Simulation summary

When NbSiTe [P4/nmm] is calculated with r2SCAN+rVV10, the C_abs/V of a small sphere in water (400–700 nm) is 9.4 μm²/μm³ and the C_abs/V of a small sphere in water (700–1350 nm) is 7.1 μm²/μm³.
When ScPtIn [P-62m] is calculated with r²SCAN, the C_abs/V of a small sphere in water (400–700 nm) is 15 μm²/μm³ and the C_abs/V of a small sphere in water (700–1350 nm) is 5.5 μm²/μm³.
When CoAl2 [Fd-3m] is calculated with r²SCAN, the C_abs/V of a small sphere in water (400–700 nm) is 14 μm²/μm³ and the C_abs/V of a small sphere in water (700–1350 nm) is 4.1 μm²/μm³.
When V2MoIn [P4/mmm] is calculated with r²SCAN, the C_abs/V of a small sphere in water (400–700 nm) is 7.9 μm²/μm³ and the C_abs/V of a small sphere in water (700–1350 nm) is 3.1 μm²/μm³.